## ZnNi4Zr (111) surface (F-43m, no. 216)
RPBE results
E_ads of CO (RPBE): -1.69 eV
E_ads of COOH (RPBE): -1.11 eV
ΔE_CO* − ΔE_COOH* calculated with RPBE: -0.58 eV

## Rh2Pt4Pd9Cs2Te30 (P-31m, no. 162)
r²SCAN+rVV10 results
magnetic moment per atom: 0.0 μB per atom

## amorphous Si66Y34 oxynitride with 40% N
a learned potential results
density: 3.683 g/cm³
atomic density (N): 77.851 atoms/nm³
average cation coordination: 4.875

## SnMg3BaN4 (Cm, no. 8)
PBEsol results
bulk modulus B0: 103 GPa

## TiO2-terminated SrTiO3(001)/CuPd(110) interface
r²SCAN+rVV10 results
remark: this method failed a lab check: a work of adhesion's change between two substrates
work of separation: 1.39 J/m2
work of adhesion (limited to the metal's work of cohesion): 1.39 J/m2
contact angle (CA): 107 deg

## MoTa7 (Cmmm, no. 65), -1.6% biaxial strain in the (010) plane
PBEsol results
V/N: 17 Å^3/atom

## Zn6Nb2Ti (P6/mmm, no. 191)
r2SCAN results
Im ε_inter at ħω = 0.5 eV: 44
Im ε_inter at ħω = 0.75 eV: 35
Im ε_inter at ħω = 1 eV: 28
Im ε_inter at ħω = 1.25 eV: 27
Im ε_inter at ħω = 1.5 eV: 27
Im ε_inter at ħω = 2 eV: 21

## Ta6C3N (R3)
r2SCAN results
Im ε_inter at ħω = 0.5 eV: 38
Im ε_inter at ħω = 0.75 eV: 28
Im ε_inter at ħω = 1 eV: 29
Im ε_inter at ħω = 1.25 eV: 32
Im ε_inter at ħω = 1.5 eV: 29
Im ε_inter at ħω = 2 eV: 22

## O3-NaScO2 (R-3m), +2.25% shear strain between [0001] and [1-100]
TASK results
median optical transition energy E_med: 9.517 eV

## ZrPd6Au (P4/mmm)
r2SCAN results
mean Bader atomic volume of zirconium: 12.3 Å3
mean Bader atomic volume of palladium: 16.1 Å3
mean Bader atomic volume of gold: 17.6 Å3

## Ru2WTa3 (Imma, no. 74)
r2SCAN results
unscreened Drude plasma energy: 3.55 eV
smallest eigenvalue of the unscreened plasma frequency tensor: 3.09 eV
energy of the lowest plasmon mode: 15.93 eV
total solar absorptance of an opaque surface: 40 %
visible light transmission (VLT) through a 10 nm film: 13 %
energy width ΔE of the hyperbolic window: 0.00 eV

## ThSe2Cl2 (C2/m, no. 12)
PET-MAD-S 1.6+D3(BJ) (machine-learned potential) results
lowest ω_opt(Γ) (< 0 if imaginary): 42.91 cm^-1